{"compound": "WCoRu", "space_group": "Imm2", "method": "DFT (PBEsol)", "Poisson's ratio (Hill average)": 0.325, "longitudinal speed of sound in a polycrystal [km/s]": 5.486, "transverse speed of sound in a polycrystal [km/s]": 2.795, "elastic Debye temperature [K]": 395.1}
{"compound": "Zr3In", "space_group": "Pm-3n", "method": "DFT (r2SCAN)", "Poisson's ratio (Hill average)": 0.275, "longitudinal speed of sound in a polycrystal [km/s]": 4.911, "transverse speed of sound in a polycrystal [km/s]": 2.738, "elastic Debye temperature [K]": 321.6}
{"compound": "zinc-blende SiGe", "space_group": "F-43m", "method": "DFT (r2SCAN)", "Poisson's ratio (Hill average)": 0.198, "Vickers hardness (empirical estimate) [GPa]": 9.709, "longitudinal speed of sound in a polycrystal [km/s]": 6.591, "transverse speed of sound in a polycrystal [km/s]": 4.047, "elastic Debye temperature [K]": 479.7}
{"compound": "cubic SrAu₄In", "space_group": "F-43m, no. 216", "method": "BEEF-vdW", "Poisson's ratio (Hill average)": 0.398}
{"compound": "cubic YGaCl₆", "space_group": "Fm-3m, no. 225", "method": "AM05", "Poisson's ratio (Hill average)": 0.289, "longitudinal speed of sound in a polycrystal [km/s]": 5.314, "transverse speed of sound in a polycrystal [km/s]": 2.894, "elastic Debye temperature [K]": 305.6}
{"compound": "Ba3CaTi4O10", "space_group": "I4/mmm", "system": "on the lattice of Ba3EuTi4O10", "method": "DFT (r2SCAN)", "Poisson's ratio (Hill average)": 0.285, "longitudinal speed of sound in a polycrystal [km/s]": 6.402, "transverse speed of sound in a polycrystal [km/s]": 3.510, "elastic Debye temperature [K]": 482.2}
{"compound": "cubic Tl₄As₃Bi", "space_group": "P-43m, no. 215", "method": "DFT (LDA)", "Poisson's ratio (Hill average)": 0.350, "longitudinal speed of sound in a polycrystal [km/s]": 2.846, "transverse speed of sound in a polycrystal [km/s]": 1.368, "elastic Debye temperature [K]": 145.2}
{"compound": "cubic NaUO₃ (sodium uranate(V))", "space_group": "Pm-3m, no. 221", "method": "DFT (PBEsol)", "Poisson's ratio (Hill average)": 0.310, "longitudinal speed of sound in a polycrystal [km/s]": 5.810, "transverse speed of sound in a polycrystal [km/s]": 3.047, "elastic Debye temperature [K]": 407.8}